Task: estimate the r²SCAN result for EuB2O3F2 [P31m].
Answer: unit-cell volume 78.96 Å³, number of atoms in the cell 8 and volume per atom 9.870 Å³

Task: estimate the r²SCAN result for WCr2P3 [P-6m2].
Answer: unit-cell volume (6 atoms) 77.63 Å³

Task: estimate the GGA-PBEsol result for AgLaW2Se8 [I-4].
Answer: unit-cell volume (Z = 2) 619.8 Å³

Q: What does r²SCAN give for PdTiF8 [C2]?
A: The unit-cell volume (Z = 2) is 251.0 Å³ and the volume per atom is 12.55 Å³.

Q: What does r²SCAN give for SrZn2AsN [Cmcm]?
A: The unit-cell volume is 350.8 Å³ and the number of formula units Z is 4.

Task: estimate the GGA-PBE result for LaFeO2S [P4/mmm].
Answer: unit-cell volume 72.53 Å³ and number of formula units Z 1

Task: estimate the GGA-PBEsol result for Sc7ZrO4 [R3m].
Answer: unit-cell volume (hexagonal axes) 546.8 Å³ and number of formula units Z 3

Task: estimate the r²SCAN result for Ta4Nb4NiBeSi2 [P4/nbm].
Answer: unit-cell volume 376.8 Å³ and number of atoms in the cell 24